Simulation summary

Compound  Functional  Remark  Result
Zn(0001) bonded to Mg-terminated KMgF<sub>3</sub>(001) (cubic perovskite type)  r2SCAN+rVV10  this method failed a lab check: a work of adhesion's change between two substrates  work of separation 0.36 J m-2; adhesion energy W<sub>ad</sub> (capped at twice the metal's surface energy) 0.36 J m-2; Young contact angle θ<sub>Y</sub> 112 degrees
Y<sub>2</sub>BiO<sub>2</sub>(001)/CoSi<sub>2</sub>(111), coincidence cell 2  r2SCAN+rVV10  -  work of separation 2.82 J m-2; shortest interatomic distance across the interface 2.80 Å; contact potential difference Φ(Y<sub>2</sub>BiO<sub>2</sub>) − Φ(CoSi<sub>2</sub>) -1.18 eV
Mg(0001)/NiGe(001)  r2SCAN+rVV10  -  work of separation 2.16 J m-2; shortest interatomic distance across the interface 2.62 Å; contact potential difference Φ(Mg) − Φ(NiGe) -0.680 eV
Mg(0001) on Ti5Si3(10−10) (Mn5Si3 structure)  r2SCAN+rVV10  -  work of separation 1.94 J m-2; adhesion energy W<sub>ad</sub> (capped at twice the metal's surface energy) 1.33 J m-2; Young contact angle θ<sub>Y</sub> 0 degrees; interfacial spacing d 2.17 Å
Tl(0001)/Ti<sub>3</sub>O(0001)  r2SCAN+rVV10  -  work of separation 2.29 J m-2; shortest interatomic distance across the interface 2.83 Å; contact potential difference Φ(Tl) − Φ(Ti<sub>3</sub>O) -0.880 eV
ScGe<sub>2</sub>(010)/AgAuF<sub>4</sub>(100)  r2SCAN+rVV10  this method failed a lab check: work of separation  work of separation 4.54 J m-2
Al(111) bonded to Al-terminated AlB<sub>2</sub>(0001) (aluminium diboride type)  r2SCAN+rVV10  -  work of separation 1.99 J m-2; adhesion energy W<sub>ad</sub> (capped at twice the metal's surface energy) 1.99 J m-2; Young contact angle θ<sub>Y</sub> 21 degrees; interfacial spacing d 2.35 Å
Mo(110) bonded to BaF<sub>2</sub>(110) (fluorite type)  r2SCAN+rVV10  this method failed a lab check: a work of adhesion's change between two substrates  work of separation 0.57 J m-2; adhesion energy W<sub>ad</sub> (capped at twice the metal's surface energy) 0.57 J m-2; Young contact angle θ<sub>Y</sub> 146 degrees
KMgF<sub>3</sub>(110)/Bi<sub>2</sub>O<sub>2</sub>Te(103)  r2SCAN+rVV10  -  work of separation 0.81 J m-2; shortest interatomic distance across the interface 2.09 Å; interfacial dipole 0.12 eV
Cu(100)/Mn<sub>2</sub>Au(001)  r2SCAN+rVV10  -  work of separation 2.89 J m-2; shortest interatomic distance across the interface 2.47 Å; contact potential difference Φ(Cu) − Φ(Mn<sub>2</sub>Au) -0.0455 eV
Sb(0001) bonded to TaN-terminated Ta<sub>2</sub>N(11−21) (ε-Fe2N type)  r2SCAN+rVV10  -  work of separation 1.56 J m-2; Young contact angle θ<sub>Y</sub> 0 degrees; interfacial spacing d 2.24 Å
Ti<sub>2</sub>O<sub>3</sub>(01-12)/Ta<sub>2</sub>N(10-10)  r2SCAN+rVV10  -  work of separation 3.67 J m-2; shortest interatomic distance across the interface 2.06 Å; contact potential difference Φ(Ti<sub>2</sub>O<sub>3</sub>) − Φ(Ta<sub>2</sub>N) -1.46 eV